Computed values

At the DFT (r2SCAN) level, tetragonal Y2Ti2Ge2N in I4/mmm shows a speed of sound (longitudinal) of 5.67 km s⁻¹.